DFT results

r²SCAN+U gives K2O15Si6U (C2/c) a K 3p orbital occupancy per atom of 6.0, a potassium 3p band centre (filled states only, valence band top at zero) of -13.86 eV, a U 6d orbital occupancy per atom of 1.4, a uranium 6d band centre (filled states only, valence band top at zero) of -5.39 eV, a U 5f orbital occupancy per atom of 2.7 and a uranium 5f band centre (filled states only, valence band top at zero) of -1.11 eV.

r²SCAN+U gives Cl6InMgPu (P-31c) a Cl 3p orbital occupancy per atom of 5.5 and a chlorine 3p band centre (filled states only, valence band top at zero) of -2.84 eV.

r2SCAN meta-GGA gives Cl2La4OS4 (Cmc2_1) a La 5d orbital occupancy per atom of 1.5, a lanthanum 5d band centre (filled states only, valence band top at zero) of -2.72 eV, a La 4f orbital occupancy per atom of 0.2, a lanthanum 4f band centre (filled states only, valence band top at zero) of -1.53 eV, an O 2p orbital occupancy per atom of 4.7 and an oxygen 2p band centre (filled states only, valence band top at zero) of -2.97 eV.

r2SCAN meta-GGA gives Al7LaPd2Y2 (R-3m) a Pd 4d orbital occupancy per atom of 9.3, a band center ε_4d − EF of occupied Pd states of -3.57 eV, an Al 3p orbital occupancy per atom of 2.2 and a band center ε_3p − EF of occupied Al states of -3.05 eV.

r2SCAN meta-GGA predicts that ScMg2Ag3 (P4/mmm) has a Sc 3d orbital occupancy per atom of 1.9, a band center ε_3d − EF of occupied Sc states of -1.76 eV, an Ag 4d orbital occupancy per atom of 9.8 and a band center ε_4d − EF of occupied Ag states of -5.35 eV.

r2SCAN meta-GGA gives Cu4GaZn4 (I4/mmm) a Ga 4p orbital occupancy per atom of 3.4 and a band center ε_4p − EF of occupied Ga states of -4.24 eV.

r²SCAN+rVV10 predicts that PdSe2O5 (C2/c) has a Pd 4d orbital occupancy per atom of 8.5, a palladium 4d band centre (filled states only, valence band top at zero) of -1.66 eV, a Se 4p orbital occupancy per atom of 2.0, a selenium 4p band centre (filled states only, valence band top at zero) of -5.92 eV, an O 2p orbital occupancy per atom of 4.7 and an oxygen 2p band centre (filled states only, valence band top at zero) of -4.21 eV.

r2SCAN meta-GGA predicts that Ge4Ni15Rh (P4/mmm) has a Ni 3d orbital occupancy per atom of 8.8, a band center ε_3d − EF of occupied Ni states of -2.13 eV, a Rh 4d orbital occupancy per atom of 8.3, a band center ε_4d − EF of occupied Rh states of -3.32 eV, a Ge 4s orbital occupancy per atom of 1.5 and a band center ε_4s − EF of occupied Ge states of -9.90 eV.

r²SCAN+U+rVV10 predicts that ClFeO4W (P4/nmm) has a Fe 3d orbital occupancy per atom of 5.6, an iron 3d band centre (filled states only, valence band top at zero) of -5.49 eV, a W 5d orbital occupancy per atom of 3.1, a tungsten 5d band centre (filled states only, valence band top at zero) of -3.75 eV, an O 2p orbital occupancy per atom of 4.9 and an oxygen 2p band centre (filled states only, valence band top at zero) of -2.37 eV.

r2SCAN meta-GGA predicts that V5PdPt4 (P4/mmm) has a V 3d orbital occupancy per atom of 3.9, a band center ε_3d − EF of occupied V states of -1.84 eV, a Pd 4d orbital occupancy per atom of 9.2, a band center ε_4d − EF of occupied Pd states of -3.86 eV, a Pt 5d orbital occupancy per atom of 8.8 and a band center ε_5d − EF of occupied Pt states of -4.40 eV.

r2SCAN meta-GGA predicts that ordered K0.5Li0.5SbS2 (Cmcm) has a K 3p orbital occupancy per atom of 6.0, a potassium 3p band centre (filled states only, valence band top at zero) of -13.91 eV, a Sb 5s orbital occupancy per atom of 1.9, an antimony 5s band centre (filled states only, valence band top at zero) of -8.49 eV, a Sb 5p orbital occupancy per atom of 2.3 and a S 3p orbital occupancy per atom of 4.8.

r2SCAN meta-GGA predicts that MnO6RuTl (P312) has a Tl 6s orbital occupancy per atom of 0.8, a thallium 6s band centre (filled states only, valence band top at zero) of -5.83 eV, a Tl 6p orbital occupancy per atom of 0.6, a thallium 6p band centre (filled states only, valence band top at zero) of -4.16 eV, a Mn 3d orbital occupancy per atom of 4.8 and a manganese 3d band centre (filled states only, valence band top at zero) of -3.47 eV.

r2SCAN meta-GGA gives PtAuZn2 (Pmm2) a Pt 5d orbital occupancy per atom of 9.3, a band center ε_5d − EF of occupied Pt states of -3.38 eV, an Au 5d orbital occupancy per atom of 9.8, a band center ε_5d − EF of occupied Au states of -5.33 eV, a Zn 3d orbital occupancy per atom of 10 and a band center ε_3d − EF of occupied Zn states of -7.74 eV.

r²SCAN+rVV10 gives C3H6N10O (P2_1/c) a N 2p orbital occupancy per atom of 3.3 and a nitrogen 2p band centre (filled states only, valence band top at zero) of -5.41 eV.

r²SCAN+rVV10 gives PaPu2Se6Tl3 (C2/m) a Pu 6d orbital occupancy per atom of 1.8, a Pu 5f orbital occupancy per atom of 5.5, a band center ε_5f − EF of occupied Pu states of -0.89 eV, a Se 4p orbital occupancy per atom of 4.4 and a band center ε_4p − EF of occupied Se states of -3.62 eV.

r2SCAN meta-GGA predicts that CoIrSb2Ti2 (Pm) has a Ti 3d orbital occupancy per atom of 2.9, a titanium 3d band centre (filled states only, valence band top at zero) of -1.74 eV, a Co 3d orbital occupancy per atom of 8.1, a cobalt 3d band centre (filled states only, valence band top at zero) of -1.55 eV, an Ir 5d orbital occupancy per atom of 8.1 and an iridium 5d band centre (filled states only, valence band top at zero) of -3.08 eV.

r2SCAN meta-GGA predicts that Rh3Ti2Zr (P4/mmm) has a Zr 4d orbital occupancy per atom of 3.0, a band center ε_4d − EF of occupied Zr states of -2.14 eV, a Ti 3d orbital occupancy per atom of 2.7, a band center ε_3d − EF of occupied Ti states of -3.03 eV, a Rh 4d orbital occupancy per atom of 8.3 and a band center ε_4d − EF of occupied Rh states of -3.44 eV.

r2SCAN meta-GGA gives CsF7HI (P-1) a Cs 5p orbital occupancy per atom of 6.0, a cesium 5p band centre (filled states only, valence band top at zero) of -4.54 eV, a H 1s orbital occupancy per atom of 0.3, a hydrogen 1s band centre (filled states only, valence band top at zero) of -5.49 eV, an I 5p orbital occupancy per atom of 1.8 and an iodine 5p band centre (filled states only, valence band top at zero) of -6.10 eV.

r2SCAN meta-GGA predicts that Sc11Ni4Ga9 (Cmmm) has a Ga 4p orbital occupancy per atom of 2.5 and a band center ε_4p − EF of occupied Ga states of -2.59 eV.

r²SCAN+rVV10 predicts that FrP (P2_12_12_1) has a P 3p orbital occupancy per atom of 3.9 and a phosphorus 3p band centre (filled states only, valence band top at zero) of -2.74 eV.

r²SCAN+U gives CuMn2O6 (P-31m) a Cu 3d orbital occupancy per atom of 9.0, a band center ε_3d − EF of occupied Cu states of -4.56 eV, a Mn 3d orbital occupancy per atom of 4.8, a band center ε_3d − EF of occupied Mn states of -4.43 eV, an O 2p orbital occupancy per atom of 4.8 and a band center ε_2p − EF of occupied O states of -3.48 eV.

r2SCAN meta-GGA predicts that Cs3F9K2Y (P-3m1) has a Cs 5p orbital occupancy per atom of 5.9, a band center ε_5p − EF of occupied Cs states of -4.96 eV, a K 3p orbital occupancy per atom of 6.0, a band center ε_3p − EF of occupied K states of -9.01 eV, an Y 4d orbital occupancy per atom of 1.0 and a band center ε_4d − EF of occupied Y states of -1.44 eV.

r²SCAN+rVV10 predicts that EuAcS2 (P4/mmm) has a Eu 5d orbital occupancy per atom of 1.5, a Eu 4f orbital occupancy per atom of 6.9, a band center ε_4f − EF of occupied Eu states of -0.67 eV, an Ac 6d orbital occupancy per atom of 2.1, an Ac 5f orbital occupancy per atom of 0.4 and a band center ε_5f − EF of occupied Ac states of -4.11 eV.

r²SCAN+rVV10 gives BBaBiSe4 (P2_1/m) a Se 4p orbital occupancy per atom of 4.6 and a selenium 4p band centre (filled states only, valence band top at zero) of -2.29 eV.

r2SCAN meta-GGA gives Co2InSc (Pmma) a Sc 3d orbital occupancy per atom of 1.9, a band center ε_3d − EF of occupied Sc states of -2.07 eV, a Co 3d orbital occupancy per atom of 7.7, a band center ε_3d − EF of occupied Co states of -2.81 eV, an In 5s orbital occupancy per atom of 1.2 and a band center ε_5s − EF of occupied In states of -6.33 eV.

r²SCAN+rVV10 gives CdCsCuS2 (Cmme) a Cs 5p orbital occupancy per atom of 6.0, a cesium 5p band centre (filled states only, valence band top at zero) of -8.34 eV, a Cu 3d orbital occupancy per atom of 9.7, a copper 3d band centre (filled states only, valence band top at zero) of -1.38 eV, a Cd 4d orbital occupancy per atom of 10 and a cadmium 4d band centre (filled states only, valence band top at zero) of -8.12 eV.

r²SCAN+U gives BaW16O42(P2O7)2 (C2/m) a Ba 5p orbital occupancy per atom of 6.0, a band center ε_5p − EF of occupied Ba states of -13.64 eV, a W 5d orbital occupancy per atom of 3.1, a band center ε_5d − EF of occupied W states of -6.60 eV, a P 3p orbital occupancy per atom of 0.9 and a band center ε_3p − EF of occupied P states of -8.39 eV.

r2SCAN meta-GGA gives Rh3IrPt4 (I4/mmm) a Rh 4d orbital occupancy per atom of 8.2, a band center ε_4d − EF of occupied Rh states of -2.83 eV, an Ir 5d orbital occupancy per atom of 7.8, a band center ε_5d − EF of occupied Ir states of -3.37 eV, a Pt 5d orbital occupancy per atom of 8.8 and a band center ε_5d − EF of occupied Pt states of -3.96 eV.

r²SCAN+U predicts that Cu3F12HgRb4 (Im-3m) has a F 2p orbital occupancy per atom of 5.8 and a fluorine 2p band centre (filled states only, valence band top at zero) of -3.53 eV.

r2SCAN meta-GGA predicts that Pd2PtTe4 (C2/m) has a Te 5p orbital occupancy per atom of 4.1 and a band center ε_5p − EF of occupied Te states of -3.84 eV.

r2SCAN meta-GGA gives EuCo2As2 (I4/mmm) a Eu 5d orbital occupancy per atom of 1.9, a Eu 4f orbital occupancy per atom of 6.8, a band center ε_4f − EF of occupied Eu states of -0.39 eV, a Co 3d orbital occupancy per atom of 8.0, a band center ε_3d − EF of occupied Co states of -1.92 eV and an As 4s orbital occupancy per atom of 1.5.

r2SCAN meta-GGA predicts that BaSr2Pt2 (P4/mbm) has a Ba 5p orbital occupancy per atom of 5.9, a band center ε_5p − EF of occupied Ba states of -13.92 eV, a Pt 5d orbital occupancy per atom of 9.5 and a band center ε_5d − EF of occupied Pt states of -2.67 eV.